First-principles data

When CB electrons in Ag$_3$Cu$_3$P$_2$S$_8$ (P1, triclinic) is calculated with HSE06 + SOC, the S at carrier concentration 1e+18 cm⁻³ and T = 600 K is -422 μV K⁻¹, the S at carrier concentration 1e+19 cm⁻³ and T = 600 K is -233 μV K⁻¹, the S at carrier concentration 1e+20 cm⁻³ and T = 600 K is -110 μV K⁻¹ and the S at carrier concentration 1e+21 cm⁻³ and T = 600 K is -81 μV K⁻¹. When holes in Ca3Al3TaSi2O14 (P321) is calculated with HSE06 + SOC, the S at carrier concentration 1e+18 cm⁻³ and T = 600 K is 807 μV K⁻¹, the S at carrier concentration 1e+19 cm⁻³ and T = 600 K is 608 μV K⁻¹, the S at carrier concentration 1e+20 cm⁻³ and T = 600 K is 410 μV K⁻¹ and the S at carrier concentration 1e+21 cm⁻³ and T = 600 K is 212 μV K⁻¹.